3R delafossite YCuO$_{2}$ by DFT-r2SCAN => unit cell volume (hexagonal axes, 12 atoms) 183.8 Å³, volume per atom 15.32 Å³
Ca$_{2}$CrWO$_{6}$ (P-1) by r2SCAN+U => cell volume (20 atoms) 228.6 Å³
LaCuGa$_{3}$ (Fmm2) by DFT-r2SCAN => unit cell volume (20 atoms) 381.1 Å³
PtTeCl$_{2}$ (P-1) by r2SCAN+rVV10 => conventional cell volume (Z = 2) 195.9 Å³
Co$_{2}$Pt$_{3}$CuAl$_{6}$ (Pmm2) by PET-OMat-S (machine-learned potential) => unit cell volume (Z = 1) 162.4 Å³
C$_{12}$Cl$_{8}$N$_{4}$S$_{2}$ (C2/m) by SevenNet-l3i5+D3(BJ) (machine-learned potential) (remark: doubtful: it relaxed to a cell whose proportions differ from the given one's by over 8%) => unit cell volume 916.3 Å³, number of atoms in the cell 52
Ba$_{7}$PdTa$_{16}$O$_{48}$ (P31m) by B3LYP => unit cell volume (72 atoms) 1154 Å³
In$_{2}$GeSe (I-42d) by DFT-r2SCAN => cell volume V 474.1 Å³, number of formula units Z 4, volume per atom 29.63 Å³
Mn$_{2}$Pd$_{6}$Au (Fmmm) by DFT-r2SCAN => volume of the conventional unit cell 544.7 Å³, number of formula units Z 4
Ta$_{3}$Al$_{5}$ (Pmmm) by DFT-PBE => unit cell volume (8 atoms) 131.3 Å³
MoWTe4 (P-6m2) by r2SCAN+rVV10 => volume of the conventional unit cell 154.8 Å³, number of formula units Z 1, volume per atom 25.79 Å³
BeIn$_{2}$S$_{4}$ (I-42m) by r2SCAN+rVV10 => unit cell volume (14 atoms) 314.0 Å³, volume per atom 22.43 Å³
Cu$_{2}$S (dicopper sulfide) (P6$_{3}$22) by DFT-r2SCAN => conventional cell volume (Z = 6) 284.6 Å³
skutterudite Ru₄CeP₁₂ by AM05 => unit cell volume 510.0 Å³, number of atoms in the cell 34
SrCaNb$_{2}$O$_{6}$ (Pmn2$_{1}$) by PET-OMat-S (machine-learned potential) => cell volume V 262.8 Å³, number of formula units Z 2, volume per atom 13.14 Å³
BaSi$_{6}$ (Im-3m) by DFT-r2SCAN => unit cell volume (14 atoms) 306.7 Å³, volume per atom 21.91 Å³
antiperovskite Mn$_{3}$GaC by PET-OMat-S (machine-learned potential) => unit cell volume (5 atoms) 54.98 Å³
Cd2GeS4 (I-4) by DFT-PBEsol => unit cell volume 322.2 Å³, number of atoms in the cell 14
Nb$_{15}$Al (Pm-3m) by DFT-PBEsol => volume of the unit cell (16 atoms) 277.9 Å³
α-Ti$_{3}$C$_{2}$Si by DFT-PBE => volume of the unit cell (12 atoms) 145.2 Å³
CuAu-I ordered InGaAs$_{2}$ by DFT-PBEsol => volume of the conventional unit cell 101.6 Å³, number of formula units Z 1
PbCaZrTiO$_{6}$ (I-4) by DFT-PBE => unit cell volume (20 atoms) 257.7 Å³
Cd$_{4}$MnSe$_{4}$Te (I-4) by PET-OMat-S (machine-learned potential) => conventional cell volume 601.4 Å³, number of formula units Z 2
GaAlSe$_{3}$ (Cm) by PET-OMAD-S (machine-learned potential) => unit cell volume (20 atoms) 442.1 Å³